Calculated properties

| Formula | Space group | System | Functional | Frequency of the lowest Γ-point optical mode (negative values denote imaginary frequencies) [cm-1] |
|---|---|---|---|---|
| BeS₃Te₂Zn₄ | R3m, No. 160 | +2% biaxial strain in (10-10), no Poisson relaxation | DFT (r2SCAN) | 37.04 |
| Al₃Ni₂ | Immm, No. 71 | +2% biaxial strain parallel to (100) | PET-MAD-S 1.6 (machine-learned potential) | 83.69 |